Task: estimate the r²SCAN result for Ba3CuNb2O9 (C2/m, #12).
Answer: magnetic moment 0.0 Bohr magnetons per atom

Q: What does r²SCAN give for MgZnAl (P-62m, #189)?
A: The average Bader charge of Mg is 1.56 e, the average Bader charge of Zn is -2.09 e and the average Bader charge of Al is 0.53 e.